DFT results

We ran r2SCAN+U on Ce₄Li₆F₁₉ (No. 197) and found that its nearest neighbours (Li–F) is 1.89 Å and its nearest neighbours (Ce–F) is 2.37 Å.
When CuIrCo₂Hf₄ (No. 166) is calculated with DFT-r2SCAN, the nearest neighbours (Hf–Co) is 2.75 Å, the nearest neighbours (Hf–Cu) is 2.76 Å and the nearest neighbours (Hf–Ir) is 2.79 Å.
We ran r2SCAN+rVV10 on Pb₅S₂I₆ (No. 12) and found that its nearest neighbours (Pb–S) is 2.72 Å and its nearest neighbours (Pb–I) is 3.20 Å.
When Y₃TlK₄O₈ (No. 166) is calculated with DFT-r2SCAN, the nearest neighbours (Y–O) is 2.30 Å, the nearest neighbours (Tl–O) is 2.35 Å and the nearest neighbours (K–O) is 2.73 Å.
When PaLa₂Na₃S₆ (No. 12) is calculated with DFT-r2SCAN, the nearest neighbours (Pa–S) is 2.79 Å, the nearest neighbours (La–S) is 2.91 Å and the nearest neighbours (Na–S) is 2.91 Å.
When C₅H₇CdCl₂N₃O₃ (No. 2) is calculated with r2SCAN+rVV10, the nearest neighbours (H–Cl) is 2.30 Å and the nearest neighbours (Cd–Cl) is 2.57 Å.
When Ba4ScIr3O12 (R-3m) is calculated with DFT-r2SCAN, the nearest neighbours (Ir–O) is 1.96 Å, the nearest neighbours (Sc–O) is 2.09 Å and the nearest neighbours (Ba–O) is 2.87 Å.
When ScNbCo (C2/m) is calculated with DFT-r2SCAN, the nearest neighbours (Nb–Co) is 2.37 Å and the nearest neighbours (Sc–Co) is 2.74 Å.
When Ag6NbF12 (R-3) is calculated with DFT-r2SCAN, the nearest neighbours (Nb–F) is 1.91 Å and the nearest neighbours (Ag–F) is 2.21 Å.
We ran r2SCAN+rVV10 on K2ScHCl6 (C2/m) and found that its nearest neighbours (H–Cl) is 1.56 Å, its nearest neighbours (Sc–Cl) is 2.41 Å and its nearest neighbours (K–Cl) is 3.12 Å.
When NiCa₂H₄ (No. 15) is calculated with DFT-r2SCAN, the nearest neighbours (Ni–H) is 1.57 Å and the nearest neighbours (Ca–H) is 2.34 Å.
When Al₂Au₂AgCa (No. 164) is calculated with DFT-r2SCAN, the nearest neighbours (Au–Al) is 2.57 Å, the nearest neighbours (Ag–Al) is 2.83 Å and the nearest neighbours (Ca–Au) is 3.23 Å.
When BaW₁₆O₅₆P₄ (No. 12) is calculated with r2SCAN+U, the nearest neighbours (P–O) is 1.49 Å, the nearest neighbours (W–O) is 1.77 Å and the nearest neighbours (Ba–O) is 2.74 Å.
When SnNi₅Ce (No. 194) is calculated with DFT-r2SCAN, the nearest neighbours (Ni–Ni) is 2.42 Å, the nearest neighbours (Ni–Sn) is 2.56 Å and the nearest neighbours (Ce–Ni) is 2.80 Å.
When Li₃Pr₂B₃O₉ (No. 14) is calculated with DFT-r2SCAN, the nearest neighbours (B–O) is 1.37 Å, the nearest neighbours (Li–O) is 1.92 Å and the nearest neighbours (Pr–O) is 2.44 Å.
We ran DFT-r2SCAN on Ca₄GeSb (No. 15) and found that its nearest neighbours (Ca–Ge) is 3.04 Å and its nearest neighbours (Ca–Sb) is 3.23 Å.
When NiAs-type ScTe is calculated with r2SCAN+rVV10, the nearest neighbours (Sc–Te) is 2.94 Å.
When C7H7Cl5Ru (P-1) is calculated with r2SCAN+rVV10, the nearest neighbours (C–H) is 1.08 Å, the nearest neighbours (C–Cl) is 1.77 Å, the nearest neighbours (Ru–C) is 2.14 Å and the nearest neighbours (Ru–Cl) is 2.39 Å.
When RuNiSrAs₂ (No. 119) is calculated with DFT-r2SCAN, the nearest neighbours (Ni–As) is 2.39 Å, the nearest neighbours (Ru–As) is 2.39 Å and the nearest neighbours (Sr–As) is 3.29 Å.
We ran DFT-r2SCAN on Pt₂RhTi (No. 123) and found that its nearest neighbours (Pt–Pt) is 2.73 Å and its nearest neighbours (Ti–Rh) is 2.73 Å.
When Cr₆DyGe₆ (No. 38) is calculated with DFT-r2SCAN, the nearest neighbours (Ge–Ge) is 2.53 Å, the nearest neighbours (Cr–Cr) is 2.56 Å, the nearest neighbours (Cr–Ge) is 2.57 Å and the nearest neighbours (Dy–Ge) is 2.88 Å.
We ran DFT-r2SCAN on IrRh₅Hf₂ (No. 55) and found that its nearest neighbours (Hf–Rh) is 2.76 Å, its nearest neighbours (Rh–Ir) is 2.76 Å and its nearest neighbours (Rh–Rh) is 2.77 Å.
We ran DFT-r2SCAN on Ir₂RhTi₄ (No. 166) and found that its nearest neighbours (Ti–Ir) is 2.57 Å and its nearest neighbours (Ti–Rh) is 2.69 Å.
We ran r2SCAN+rVV10 on AlTe (No. 42) and found that its nearest neighbours (Al–Al) is 2.56 Å and its nearest neighbours (Al–Te) is 2.67 Å.